We ran PBEsol+D3(BJ) on MgAlGaSnAs4 (I-4) and found that its lowest Γ-point phonon frequency excluding acoustic modes (imaginary reported as negative) is 62.14 cm-1.
When B4P2AsSb (P-4m2) is calculated with optB86b-vdW, the lowest Γ-point phonon frequency excluding acoustic modes (imaginary reported as negative) is 125.2 cm-1.
We ran HISS+SOC on LaNiBi (F-43m) (under +2.4% shear between [001] and [110]) and found that its lowest Γ-point phonon frequency excluding acoustic modes (imaginary reported as negative) is 105.5 cm-1.
When Sr2PbO4 (I4/mmm) is calculated with SevenNet-l3i5 (machine-learned potential), the lowest Γ-point phonon frequency excluding acoustic modes (imaginary reported as negative) is -56.57 cm-1.
When Hg5S4Se (Imm2) is calculated with DFT (PBEsol), the lowest Γ-point phonon frequency excluding acoustic modes (imaginary reported as negative) is 20.63 cm-1, the κ_l,avg (300 K) is 1.031 W m-1 K-1 and the isotropic average of the lattice thermal conductivity tensor at 300 K in the absence of isotopic disorder is 1.033 W m-1 K-1.
When SnPbGe2 (Pmc2_1) is calculated with DFT (PBEsol), the lowest Γ-point phonon frequency excluding acoustic modes (imaginary reported as negative) is 24.60 cm-1.
When Ag2HgSiSeTe3 (Cm) is calculated with DFT (r2SCAN), the lowest Γ-point phonon frequency excluding acoustic modes (imaginary reported as negative) is 21.99 cm-1.
We ran DFT (r2SCAN) on HfTiAu2 (P4mm) (pressure: 7.5 GPa) and found that its lowest Γ-point phonon frequency excluding acoustic modes (imaginary reported as negative) is 106.9 cm-1.